crystal	symmetry	method	result
Al₃BiO₆	R3	MACE-MPA-0 (machine-learned potential)	unit-cell volume (hexagonal axes) 309.5 Å³; number of atoms in the cell 30; volume per atom 10.32 Å³
MgHf₂B₆	P6/mmm	LDA	unit-cell volume 84.88 Å³; number of atoms in the cell 9
Ag2Pd3Se4	P21/c	r2SCAN+rVV10	unit-cell volume (Z = 2) 343.6 Å³
AlCo	P4/nmm	RPBE	unit-cell volume 51.34 Å³; number of formula units Z 2; volume per atom 12.84 Å³
CaCd₂O₃	P-3m1	GGA-PBEsol	unit-cell volume 78.75 Å³; number of formula units Z 1; volume per atom 13.12 Å³
ScCu₂GeSi	P4/mmm	r²SCAN	unit-cell volume (10 atoms) 150.6 Å³; volume per atom 15.06 Å³
MgLaAl2	P4/mmm	SCAN	unit-cell volume (Z = 1) 93.95 Å³
ZrTe₅	Cmcm	LDA	unit-cell volume 769.9 Å³; number of formula units Z 4
beta1-K₂ThF₆	-	HSE	unit-cell volume 145.6 Å³; number of atoms in the cell 9
Eu₂Nd₃Ni₂	C2/c	PBE+U	unit-cell volume (Z = 4) 829.9 Å³; volume per atom 29.64 Å³
NbNiPd₂	I4/mmm	r²SCAN	unit-cell volume 114.2 Å³; number of formula units Z 2
SrGa₆	Cmmm	r²SCAN	unit-cell volume 288.1 Å³; number of atoms in the cell 14
LaNi₂Si	Cmcm	r²SCAN	unit-cell volume (Z = 4) 274.9 Å³
Nb₃Mo₇	C2/m	PET-MAD-S 1.6 (machine-learned potential)	unit-cell volume 326.7 Å³; number of formula units Z 2
Gd3Ga5O12	Ia-3d	HSE	unit-cell volume (Z = 8) 1896 Å³
V2CuAl	I4/mmm	GGA-PBEsol	unit-cell volume 102.7 Å³; number of formula units Z 2
ordered Hf₀.₇₅Ti₀.₂₅N	Pm-3m	CHGNet 0.3.0 (machine-learned potential)	unit-cell volume 89.76 Å³; number of atoms in the cell 8; volume per atom 11.22 Å³
Hg₂ZnSe₃	P3m1	LDA	unit-cell volume (Z = 1) 154.2 Å³
α-NaAlO2	R-3m	PBE0	unit-cell volume (hexagonal axes, Z = 3) 112.7 Å³; volume per atom 9.390 Å³
Ti₂MnFePt₄	Cmmm	r2SCAN+rVV10	unit-cell volume (Z = 2) 232.6 Å³; volume per atom 14.54 Å³
Cs₈Au₅I	I-4	r²SCAN	unit-cell volume (Z = 2) 1310 Å³; volume per atom 46.77 Å³
ZrTiCS	P-3m1	r²SCAN	unit-cell volume (Z = 2) 112.1 Å³
La₅Ni₂Au₂	Cmce	r²SCAN	unit-cell volume 961.9 Å³; number of atoms in the cell 36
LiAl(CN2)2	Pbcn	r²SCAN	unit-cell volume (32 atoms) 316.2 Å³; volume per atom 9.880 Å³